Simulation summary

r²SCAN+U run on Mn3B7O13I (F-43c, no. 219) finished: vibrational entropy at 50 K = 22 J/(mol K), vibrational entropy at 100 K = 74 J/(mol K), vibrational entropy at 200 K = 194 J/(mol K), vibrational entropy at 298 K = 307 J/(mol K), vibrational entropy at 600 K = 600 J/(mol K), vibrational entropy at 1000 K = 869 J/(mol K)
r²SCAN+rVV10 run on Cs7Cd3Br13 (I4/mcm) finished: vibrational entropy at 50 K = 345 J/(mol K), vibrational entropy at 100 K = 662 J/(mol K), vibrational entropy at 200 K = 1033 J/(mol K), vibrational entropy at 298 K = 1256 J/(mol K), vibrational entropy at 600 K = 1654 J/(mol K), vibrational entropy at 1000 K = 1946 J/(mol K)